We ran r²SCAN+rVV10 on C18H22CuN4O8 in P-1, #2 and found that its NV (300 K) is 4.2e+20 per cm³, its E(VB) − E(VB−1) in the spin channel of the valence-band maximum is 0.83 eV and its magnitude of the VBM offset between spin channels is 0.66 eV.
We ran r²SCAN+rVV10 on the nickel disilicide (111)–monolayer phosphorene interface (remark: the sheet didn't stay whole) and found that its unrelaxed interfacial cleavage energy is 0.744 J/m2, its interfacial spacing is 2.546 Å, its WF of the contact is 4.569 eV and its vacuum level shift on adding the 2D layer is -0.015 eV.
When NdS3Yb in Cmcm, #63 (T = 600 K) is calculated with r2SCAN, the cubic anharmonic force as a percentage of the harmonic force at classical thermal displacements is 26, the percent 4-phonon contribution to τ⁻¹ of heat-carrying phonons is 20 and the percentage of κ_lat carried by phonon coherences is 11.
When AgCl6K2Mn in C2/m, #12 is calculated with HSE06, the highest Mn on-site moment magnitude within atom-centered spheres is 4.16 μB and the highest Ag on-site moment magnitude within atom-centered spheres is 0.19 μB.
When LaPmRb2Se4 in P2/m, #10 is calculated with HSE06 (remark: 4f levels left out), the calculated direct band gap is 2.82 eV.
When MgCr2Se4 in Fd-3m is calculated with r²SCAN+rVV10, the shear modulus G is 28 GPa and the E is 76 GPa.
We ran r2SCAN on B2Co5Mg2Si in P4/mbm, #127 and found that its Co 3d orbital occupancy per atom is 8.0, its centre of gravity of the occupied Co 3d states with respect to the Fermi energy is -1.99 eV, its Si 3p orbital occupancy per atom is 3.1, its centre of gravity of the occupied Si 3p states with respect to the Fermi energy is -4.59 eV, its B 2p orbital occupancy per atom is 2.8 and its centre of gravity of the occupied B 2p states with respect to the Fermi energy is -4.48 eV.
We ran MACE-MPA-0 (machine-learned potential) on ZrSc in Pmma (1 + 1 superlattice) and found that its average volume per atom is 23.1 Å³/atom.
We ran r²SCAN+rVV10 on AsS3Sr in P1, #1 and found that its single-crystal elastic constant C24 is -6.5 GPa, its single-crystal elastic constant C25 is -2.6 GPa, its single-crystal elastic constant C26 is 0.8 GPa, its single-crystal elastic constant C34 is -4.0 GPa, its single-crystal elastic constant C35 is -3.0 GPa and its single-crystal elastic constant C36 is -5.6 GPa.
When P63/mmc Tl(10-10) on I4/mmm Bi2O2Se(112) is calculated with r²SCAN+rVV10 with HSE06 band edges (remark: this method failed a lab check: a barrier's change between two metals on one substrate), the Schottky barrier to the conduction band is -0.435 eV and the Schottky barrier to the valence band is 1.38 eV.
We ran TM on CoIr2Zr4 in R-3m, #166 ((0001) biaxial strain, ε = +2%) and found that its calculated band-gap energy is 0.00 eV.
We ran r2SCAN on AlRh2Zn in Pmma, #51 and found that its N(EF) is 0.28 per eV per atom.